AlRh2Y6 [Immm, No. 71] by DFT-r2SCAN → Bader partial charge averaged over Y sites 1.16 e, Bader partial charge averaged over Rh sites -2.37 e, Bader partial charge averaged over Al sites -2.22 e
Au9InSn2 [P-1, No. 2] by DFT-r2SCAN → Bader partial charge averaged over Au sites -0.26 e, Bader partial charge averaged over In sites 0.91 e, Bader partial charge averaged over Sn sites 0.71 e
C2Hf3N [P-3m1, No. 164] by DFT-r2SCAN → Bader partial charge averaged over Hf sites 2.09 e, Bader partial charge averaged over C sites -2.17 e, Bader partial charge averaged over N sites -1.92 e
Ba2Rh3Sn [R-3m, No. 166] by DFT-r2SCAN → Bader partial charge averaged over Ba sites 1.10 e, Bader partial charge averaged over Rh sites -0.76 e, Bader partial charge averaged over Sn sites 0.07 e
AlCu3Y2 [Fmmm, No. 69] by DFT-r2SCAN → Bader partial charge averaged over Y sites 1.67 e, Bader partial charge averaged over Cu sites -1.19 e, Bader partial charge averaged over Al sites 0.23 e
PdSe8V4 [F-43m, No. 216] by DFT-r2SCAN → Bader partial charge averaged over Pd sites 0.18 e, Bader partial charge averaged over V sites 1.38 e, Bader partial charge averaged over Se sites -0.71 e
Sr2Zn3AlSi4 [P-4m2] by DFT-r2SCAN → Bader partial charge averaged over Sr sites 1.38 e, Bader partial charge averaged over Zn sites -0.03 e, Bader partial charge averaged over Al sites 1.60 e, Bader partial charge averaged over Si sites -1.06 e
gamma-AlLiO4Si by DFT-r2SCAN → Bader partial charge averaged over Li sites 0.91 e, Bader partial charge averaged over Al sites 2.58 e, Bader partial charge averaged over Si sites 3.33 e, Bader partial charge averaged over O sites -1.70 e
O12YZr5 [P1, No. 1] by DFT-r2SCAN → Bader partial charge averaged over Y sites 2.27 e, Bader partial charge averaged over Zr sites 2.69 e, Bader partial charge averaged over O sites -1.31 e
BeFr3H5 [I4/mcm, No. 140] by DFT-r2SCAN → Bader partial charge averaged over Fr sites 0.79 e, Bader partial charge averaged over Be sites 1.61 e, Bader partial charge averaged over H sites -0.80 e
Be2CuNi3 [P4/mmm, No. 123] by DFT-r2SCAN → Bader partial charge averaged over Ni sites -1.05 e, Bader partial charge averaged over Cu sites 0.03 e, Bader partial charge averaged over Be sites 1.56 e